First-principles data

orthorhombic Cs2CdO2 in Pbcn, orthorhombic was studied in DFT-r2SCAN, where its total magnetic moment equals 0.00 μB per formula unit.
Within r2SCANh, MgSiAs2 in Pna21 is found to have a net moment per formula unit of 0.00 μB.
Within DFT-r2SCAN, CuGa2AsS2 in I-4m2 is found to have a total spin moment of 0.00 μB/formula unit.
Within r2SCAN+rVV10, orthorhombic Fe3Cu in Pmm2, orthorhombic (remark: another spin order may be lower) is found to have a total spin moment per formula unit of 8.26 μB.
Within DFT-PBE, orthorhombic TaSe2 in Pnnm, orthorhombic is found to have a total magnetic moment of 0.00 μB/formula unit.
monoclinic GaWN3 in Cc, monoclinic was studied in DFT-r2SCAN, where its magnetic moment equals 0.00 μB per formula unit.
monoclinic Mg5ZnO6 in C2/m, monoclinic was studied in DFT-HSE06, where its magnetic moment equals 0.00 μB/formula unit.
orthorhombic SrSnO3 in Pnma, orthorhombic was studied in DFT-r2SCAN, where its magnetic moment equals 0.00 μB/formula unit.
RuRhCo in I4mm was studied in BEEF-vdW (remark: doubtful; another spin order may be lower), where its net magnetic moment equals 1.01 μB per formula unit.
tetragonal HfMnZn2 in I4/mmm, tetragonal was studied in DFT-r2SCAN, where its net moment equals 0.00 μB/formula unit.
Within r2SCAN+rVV10, tetragonal Tl4Te3Se in I4/mcm, tetragonal is found to have a total spin moment of 0.00 μB/formula unit.
Within DFT-r2SCAN, monoclinic BaCa3Ru4O12 in Pm, monoclinic (remark: doubtful; another spin order may be lower) is found to have a magnetic moment per formula unit of 8.0 μB.
Within r2SCAN+rVV10, monoclinic GaC3N5 in P2_1/c, monoclinic is found to have a net moment per formula unit of 0.00 μB.
Within DFT-r2SCAN, cubic Mg3CoNi2 in Fd-3m, cubic is found to have a total magnetic moment of 0.00 μB per formula unit.
Within r2SCAN+rVV10, Rb3CeNp3S8 in R-3m is found to have a total spin moment of 12.0 μB/formula unit.
rhombohedral GeNbO4 in R-3m, rhombohedral was studied in DFT-r2SCAN (remark: the magnetic order is undecided), where its magnetic moment per formula unit equals 0.00 μB.
Within r2SCAN+U+rVV10, triclinic Cr3Si4O12 in P-1, triclinic (remark: the magnetic order is undecided) is found to have a total magnetic moment per formula unit of 2.00 μB.
Within r2SCAN+rVV10, SnVS4 in R3m (remark: another spin order may be lower) is found to have a total magnetic moment of 1.01 μB/formula unit.
tetragonal SrIr2As2 in I4/mmm, tetragonal was studied in DFT-PBE, where its total magnetic moment per formula unit equals 0.00 μB.
MnCo4Pd4 in I4/mmm was studied in DFT (LDA) (remark: another spin order may be lower), where its total spin moment per formula unit equals 11.34 μB.
Within vdW-DF-cx, tetragonal Sc5Co4Ni in P4/mmm, tetragonal is found to have a total spin moment of 0.81 μB per formula unit.
BaCaPt in Pnma was studied in DFT (LDA), where its magnetic moment equals 0.00 μB/formula unit.
Within r2SCAN+U, Cs16Li16Co7O27(BO3)(O2) in P1 (remark: the magnetic order is undecided) is found to have a magnetic moment of 6.00 μB/formula unit.
hexagonal YF3 in P6_3/mmc, hexagonal was studied in DFT-HSE06, where its magnetic moment per formula unit equals 0.00 μB.
rhombohedral Bi3TeBr in R3m, rhombohedral was studied in rev-vdW-DF2, where its total spin moment equals 0.00 μB per formula unit.
tetragonal ScNbF7 in I4/mmm, tetragonal was studied in HSE06+D3, where its magnetic moment per formula unit equals 0.00 μB.
rhombohedral MnPtCl6 in R-3, rhombohedral was studied in DFT-PBEsol, where its net magnetic moment equals 0.00 μB per formula unit.
Within DFT-r2SCAN, triclinic Sn5V6O24 in P1, triclinic is found to have a net magnetic moment of 0.00 μB/formula unit.
SmPtSi in I41md was studied in rev-vdW-DF2+U+SOC (remark: other calculations of this phase find no net moment), where its magnetic moment per formula unit equals 5.35 μB.
Within SCAN, half-Heusler MnPtSb is found to have a net magnetic moment of 4.21 μB per formula unit.
cubic LiSnS2 in Fd-3m, cubic was studied in DFT-PBEsol, where its total magnetic moment equals 0.00 μB per formula unit.
cubic La2Pd in Fd-3m, cubic was studied in DFT-r2SCAN, where its net moment per formula unit equals 0.00 μB.